Computed values

## Zr6PtSe2 (P-62m, #189)
r²SCAN results
absorption of a small sphere in water (400 to 700 nm): 14 μm²/μm³
absorption of a small sphere in water (700 to 1350 nm): 3.8 μm²/μm³

## RhPd6Pt (P4/mmm, #123)
r²SCAN results
absorption of a small sphere in water (400 to 700 nm): 12 μm²/μm³
absorption of a small sphere in water (700 to 1350 nm): 2.5 μm²/μm³

## La3YPd12 (P4/mmm, #123)
r²SCAN results
absorption of a small sphere in water (400 to 700 nm): 8.6 μm²/μm³
absorption of a small sphere in water (700 to 1350 nm): 6.5 μm²/μm³

## C2H12FeN10O6 (P-1, #2)
r2SCAN+rVV10 results
absorption of a small sphere in water (400 to 700 nm): 3.9 μm²/μm³
absorption of a small sphere in water (700 to 1350 nm): 0.13 μm²/μm³

## V5Cr4Pd (P4/mmm)
r²SCAN results
absorption of a small sphere in water (400 to 700 nm): 7.9 μm²/μm³
absorption of a small sphere in water (700 to 1350 nm): 5.2 μm²/μm³

## Y3SiTe2 (C2/c, #15)
r2SCAN+rVV10 results
absorption of a small sphere in water (400 to 700 nm): 13 μm²/μm³
absorption of a small sphere in water (700 to 1350 nm): 10 μm²/μm³

## SrAlAs (Pnma)
r2SCAN+rVV10 results
absorption of a small sphere in water (400 to 700 nm): 9.3 μm²/μm³
absorption of a small sphere in water (700 to 1350 nm): 3.9 μm²/μm³

## Sr3Ni6Si2P4 (Immm, #71)
r²SCAN results
absorption of a small sphere in water (400 to 700 nm): 28 μm²/μm³
absorption of a small sphere in water (700 to 1350 nm): 7.4 μm²/μm³

## Cu3Ag (P4/nmm, #129)
r²SCAN results
absorption of a small sphere in water (400 to 700 nm): 30 μm²/μm³
absorption of a small sphere in water (700 to 1350 nm): 0.90 μm²/μm³

## Sr2CaInN (P4/mmm)
r2SCAN+rVV10 results
absorption of a small sphere in water (400 to 700 nm): 16 μm²/μm³
absorption of a small sphere in water (700 to 1350 nm): 11 μm²/μm³

## Mn7C3 (Pnma, #62)
r²SCAN results
absorption of a small sphere in water (400 to 700 nm): 12 μm²/μm³
absorption of a small sphere in water (700 to 1350 nm): 4.7 μm²/μm³

## Li2Ca7TlN2 (Cmmm, #65)
r²SCAN results
absorption of a small sphere in water (400 to 700 nm): 27 μm²/μm³
absorption of a small sphere in water (700 to 1350 nm): 22 μm²/μm³